Computed values

DFT-r2SCAN run on Ba2Ti11O24 in P1 finished: B/G ratio = 2.46, compressional wave velocity = 6.70 km s⁻¹, transverse sound velocity = 3.44 km s⁻¹, Debye sound velocity vD = 3.85 km s⁻¹, Debye temperature = 499 K, κ_min = 1.4 W/(m K)
DFT-r2SCAN run on Pt5AuZn4 in P4/mmm (remark: metallic, and in good metals electrons carry most of the heat) finished: B/G ratio = 3.35, compressional wave velocity = 4.13 km s⁻¹, transverse sound velocity = 1.91 km s⁻¹, Debye sound velocity vD = 2.15 km s⁻¹, Debye temperature = 262 K, κ_min = 0.74 W/(m K)